Simulation summary

Task: estimate the MACE-MPA-0 (machine-learned potential) result for ordered Zr<sub>0.25</sub>Ti<sub>0.75</sub>Si (No. 8) (uniaxial ε_[100] = +2%, ε<sub>⊥</sub> = 0).
Answer: E(ε) − E(0) 4.153 meV atom⁻¹ and uniaxial stress σ (positive in tension) 4.184 GPa

Q: What does revTPSS give for LaBaO<sub>2</sub>Br (No. 107)?
A: The volume per atom is 24.1 Å^3/atom.

Task: estimate the r²SCAN result for Sc<sub>3</sub>Ga<sub>3</sub>Al (No. 12).
Answer: C<sub>46</sub> -1.7 GPa

Q: What does HSE give for a vacancy–aluminum defect pair (VS–AlZn) in cubic ZnS?
A: The metastable (0/−1) defect level above the top of the valence band is 2.45 eV and the metastable (0/−1) defect level below the bottom of the conduction band is 0.93 eV.

Task: estimate the r2SCAN+rVV10 result for Nb<sub>2</sub>PS<sub>10</sub> (No. 18).
Answer: energy per unit area required to peel a layer from the bulk 13.8 meV/Å², exfoliation energy per atom 48 meV atom⁻¹, monolayer ionization energy 5.36 eV and 1L electron affinity 3.41 eV

Task: estimate the r2SCAN+U result for Sr<sub>2</sub>MnO<sub>3</sub>Cl (No. 129).
Answer: shear modulus of elasticity 44.3 GPa, E 109 GPa, Poisson's ratio 0.23, mass density 4.72 g/cm^3, hydrostatic bulk modulus 60.5 GPa and universal anisotropy index A^U 1.1

Task: estimate the r2SCAN+rVV10 result for Al2SnTe4 (I422).
Answer: E<sub>form</sub> -0.40 eV/atom

Task: estimate the r2SCAN+SOC result for CB electrons in CdBeSe<sub>2</sub> (No. 122).
Answer: thermoelectric power at 300 K and a carrier density of 1e+18 cm⁻³ -281 μV/K, thermoelectric power at 300 K and a carrier density of 1e+19 cm⁻³ -112 μV/K and thermoelectric power at 300 K and a carrier density of 1e+20 cm⁻³ -30 μV/K

Q: What does r²SCAN give for cubic elpasolite Cs<sub>2</sub>KYF<sub>6</sub>?
A: The convex hull distance ΔE<sub>hull</sub> is 0.0 meV atom⁻¹, the energy of cohesion is 4.76 eV/atom and the mass density is 4.01 g/cm^3.

Q: What does r2SCAN+rVV10 with HSE06 band edges give for an Al<sub>2</sub>O<sub>3</sub> (01-12) [R-3c]/SrZn<sub>2</sub>P<sub>2</sub> (0001) [P-3m1] heterostructure, coincidence cell 2?
A: The valence band offset ΔE<sub>v</sub> (positive if lower in the substrate) is -3.57 eV and the conduction band offset ΔE<sub>c</sub> (positive if lower in the substrate) is 3.18 eV.

Task: estimate the r²SCAN result for NbCoGe (Pnma).
Answer: u<sub>rms</sub>(Ge) along a at 298 K 0.063 angstrom, rms displacement u<sub>rms</sub> of Ge along [010] at T = 298 K 0.059 angstrom and u<sub>rms</sub> of Ge along c at 298 K 0.067 angstrom

Task: estimate the GGA-PBEsol result for NaLi<sub>2</sub>P (No. 225).
Answer: orientationally averaged effective hole mass (harmonic average) 0.358 m_0, polycrystalline shear modulus in the Voigt-Reuss-Hill approximation 29.49 GPa, polycrystalline Young's modulus (Hill) 71.16 GPa, Poisson's ratio from the Hill-averaged bulk and shear moduli 0.206 and longitudinal wave velocity of the polycrystalline aggregate 6.502 km s⁻¹

Q: What does HSE give for interstitial Li in beta-V2O5 (P21/m) (remark: further charges may be stable)?
A: The (+1/0) defect level above the top of the valence band is 2.50 eV and the (+1/0) defect level below the bottom of the conduction band is 0.39 eV.

Task: estimate the r²SCAN result for EuAlTeO<sub>6</sub> (No. 149).
Answer: hole effective mass m<sub>h</sub>* in the (001) plane 4.6 m_0 and hole mass parallel to the c-axis 3.7 m_0

Task: estimate the r²SCAN result for Hf4Ni4Si7 (I4/mmm).
Answer: shear modulus of elasticity 111 GPa, E 277 GPa, Poisson's ratio 0.25, mass density 9.14 g/cm^3, hydrostatic bulk modulus 183 GPa and universal anisotropy index A^U 0.12

Task: estimate the rev-vdW-DF2 result for SOCl<sub>2</sub> (No. 14) (external pressure of 2 GPa) (remark: doubtful).
Answer: orientationally averaged effective hole mass (harmonic average) 3.589 m_0

Q: What does r2SCAN+D4 give for HfNbBi<sub>2</sub> (No. 129)?
A: The magnetic moment per atom is 0.00 Bohr magnetons per atom.

Q: What does r²SCAN give for Sc5AgGa4 (P4/mmm)?
A: The shortest Sc–Ga bond length is 2.88 angstrom and the shortest Sc–Ag bond length is 2.95 angstrom.

Task: estimate the r²SCAN result for K<sub>2</sub>Cu<sub>2</sub>MgSe<sub>4</sub> (No. 12).
Answer: ε′(633 nm) 2.9 and imaginary part of the relative permittivity at 633 nm 0.63

Q: What does r2SCAN+rVV10 give for a-(La<sub>2</sub>O<sub>3</sub>)<sub>0.46</sub>(ZrO<sub>2</sub>)<sub>0.234</sub>(HfO<sub>2</sub>)<sub>0.175</sub>(TiO<sub>2</sub>)<sub>0.131</sub> (remark: a learned potential made the glass)?
A: The mean Born effective charge (BEC) on hafnium atoms is 4.84 e, the mean Born effective charge (BEC) on lanthanum atoms is 4.16 e, the mean Born effective charge (BEC) on oxygen atoms is -2.60 e, the mean Born effective charge (BEC) on titanium atoms is 4.33 e and the mean Born effective charge (BEC) on zirconium atoms is 4.94 e.

Task: estimate the r²SCAN result for MgIr<sub>2</sub>O<sub>4</sub> (210) (No. 227) (remark: may be polar).
Answer: γ<sub>surf</sub> 1.66 J/m²

Q: What does r2SCAN+rVV10 give for BaAg<sub>2</sub>BiP (No. 129)?
A: The orbital-resolved DOS at E<sub>F</sub> for Ba 5d (eV⁻¹ per Ba atom) is 0.12, the orbital-resolved DOS at E<sub>F</sub> for Ag 4d (eV⁻¹ per Ag atom) is 0.065, the orbital-resolved DOS at E<sub>F</sub> for Bi 6s (eV⁻¹ per Bi atom) is 0.048, the orbital-resolved DOS at E<sub>F</sub> for Bi 6p (eV⁻¹ per Bi atom) is 0.49 and the orbital-resolved DOS at E<sub>F</sub> for P 3p (eV⁻¹ per P atom) is 0.35.

Task: estimate the r²SCAN result for Ca<sub>2</sub>Cu<sub>3</sub>ZnAs<sub>4</sub> (No. 115).
Answer: mass density 5.82 g/cm^3

Task: estimate the r²SCAN result for BaCu<sub>3</sub>In<sub>3</sub> (No. 59).
Answer: plasma energy ħω_p 4.01 eV, Fermi-surface rms average of v<sub>F</sub> 6.06 ×10⁵ m/s, ρ<sub>0λ</sub> product 20.0 ×10⁻¹⁶ Ω m², plasma frequency along the direction where it is lowest 3.03 eV, maximum plasma energy ħω_p 4.94 eV and ρλ along the most favorable axis 12.9 ×10⁻¹⁶ Ω m²